Task: estimate the r2SCAN+rVV10 result for K4TlNp3Se8 (R-3m).
Answer: unit cell volume (hexagonal axes) 1450 Å³ and number of atoms in the cell 48

Task: estimate the SCAN result for face-centered cubic Ti.
Answer: volume of the conventional unit cell (4 atoms) 68.55 Å³

Q: What does r2SCAN+D3(BJ) give for Cu2SeCl2 (Pmmm)?
A: The volume of the unit cell (Z = 1) is 114.9 Å³.

Q: What does MS2 give for MnP-type IrSi (Pnma)?
A: The cell volume V (8 atoms) is 111.4 Å³.